DFT results

When La3YAg4Te8 (P1) is calculated with r2SCAN meta-GGA, the conventional cell volume (Z = 1) is 518.6 Å³ and the volume per atom is 32.41 Å³.
When BNb₂ (P3̄m1) is calculated with r2SCAN meta-GGA, the conventional cell volume is 44.16 Å³ and the number of formula units Z is 1.
When Cd₂CuGaTe₄ (I4̄2m) is calculated with B3LYP, the volume of the conventional unit cell is 529.4 Å³ and the number of atoms in the cell is 16.
We ran r2SCAN meta-GGA on MoO₆Re (P4/mmm) and found that its unit-cell volume is 214.1 Å³ and its number of atoms in the cell is 16.
We ran DFT (PBEsol) on AlCaCu (P6̄m2) and found that its cell volume V (3 atoms) is 62.16 Å³ and its volume per atom is 20.72 Å³.
We ran r2SCAN meta-GGA on HfSn3S8 (R-3m) and found that its unit cell volume (hexagonal axes) is 851.7 Å³, its number of atoms in the cell is 36 and its volume per atom is 23.66 Å³.
We ran r2SCAN meta-GGA on MgMn₂N₂ (C2/m) and found that its unit-cell volume (10 atoms) is 104.9 Å³ and its volume per atom is 10.49 Å³.
When Ga₄Mn₈Ta₃Ti (Pm3̄m) is calculated with r2SCAN meta-GGA (remark: doubtful), the cell volume (16 atoms) is 231.9 Å³.
We ran DFT (PBEsol) on Co₆HfSi₆TaTi (Fmm2) and found that its unit cell volume is 756.3 Å³ and its number of atoms in the cell is 60.
We ran DFT (PBEsol) on PbS₂Zn (P6̄m2) and found that its unit cell volume (4 atoms) is 102.0 Å³ and its volume per atom is 25.50 Å³.
When In₃Pd₂ (P3̄m1) is calculated with r2SCAN meta-GGA, the volume of the conventional unit cell (Z = 1) is 99.80 Å³ and the volume per atom is 19.96 Å³.
When chalcopyrite AgTe₂Tl is calculated with PET-MAD-S 1.6 (machine-learned potential), the unit cell volume (16 atoms) is 561.3 Å³.
We ran DFT (PBEsol) on Ge (P6₃/mmc) and found that its cell volume V (4 atoms) is 73.66 Å³.
We ran DFT-LDA on ordered In₀.₂₅Ga₀.₇₅Sb₀.₅As₀.₅ (R3m) and found that its unit cell volume (hexagonal axes) is 631.5 Å³, its number of atoms in the cell is 24 and its volume per atom is 26.31 Å³.
We ran DFT (PBE) on cubic perovskite BaRuO3 (Pm-3m) and found that its cell volume (Z = 1) is 66.56 Å³ and its volume per atom is 13.31 Å³.
When AlO₃Y (R3̄c) is calculated with SevenNet-0 (machine-learned potential), the unit cell volume (hexagonal axes, 30 atoms) is 312.3 Å³.
When fcc Co is calculated with vdW-DF-cx, the conventional cell volume (4 atoms) is 41.70 Å³ and the volume per atom is 10.43 Å³.
When AgCu₂H₃Pd₄ (I4mm) is calculated with r2SCAN+rVV10, the volume of the conventional unit cell is 215.4 Å³, the number of formula units Z is 2 and the volume per atom is 10.77 Å³.
When Ba₂LaO₆Ta (R3̄) is calculated with HSE06 hybrid DFT, the unit cell volume (hexagonal axes, 30 atoms) is 482.6 Å³.
We ran r2SCAN meta-GGA on AgCoMoSiVZn (P1̄) and found that its volume of the unit cell is 648.0 Å³ and its number of formula units Z is 8.
We ran r2SCAN meta-GGA on InGeO (R-3m) and found that its conventional cell volume (hexagonal axes, 18 atoms) is 299.5 Å³.
We ran r2SCAN meta-GGA on Hf₂Ni (I4/mcm) and found that its unit cell volume (12 atoms) is 212.6 Å³.
When Al₁₀Sr₇ (R3̄m) is calculated with r2SCAN meta-GGA, the unit cell volume (hexagonal axes) is 1409 Å³ and the number of formula units Z is 3.
We ran DFT (PBEsol) on Br₆GaPbTl (P3) and found that its unit cell volume (9 atoms) is 289.4 Å³ and its volume per atom is 32.16 Å³.
When Al₅Co₂IrNi₂ (P2/m) is calculated with r2SCAN meta-GGA, the unit cell volume is 120.5 Å³ and the number of formula units Z is 1.
We ran r2SCAN+rVV10 on PaRb₂SnTe₄ (P2/m) and found that its unit-cell volume (8 atoms) is 306.0 Å³.
When P₂S₆Zn₂ (C2/m) is calculated with rVV10, the unit cell volume is 408.0 Å³, the number of formula units Z is 2 and the volume per atom is 20.40 Å³.
When SrC2 (Pmna) is calculated with r2SCAN meta-GGA, the unit-cell volume is 102.5 Å³ and the number of formula units Z is 2.
We ran PET-MAD-S 1.6 (machine-learned potential) on ordered Mg₀.₅Zn₀.₅O (R3m) and found that its volume of the conventional unit cell (hexagonal axes) is 283.9 Å³ and its number of atoms in the cell is 24.
We ran r2SCAN+rVV10 on BCsH₄ (P4/nmm) and found that its cell volume V is 166.8 Å³ and its number of atoms in the cell is 12.
We ran r2SCAN+rVV10 on GeO₃Sn (R3̄) and found that its cell volume (hexagonal axes, 30 atoms) is 438.0 Å³.
When Mn2FeGe (F-43m) is calculated with PET-OMat-S (machine-learned potential), the unit cell volume is 185.9 Å³ and the number of atoms in the cell is 16.